When an O monovacancy in Zr3GeO8 (I-42m, No. 121) is calculated with r2SCAN, against HSE06's band edges, the EC − ED of the O vacancy is 2.83 eV, the EA − EV is 5.18 eV and the deepest defect transition level, from the nearer of the VBM and CBM is 2.83 eV.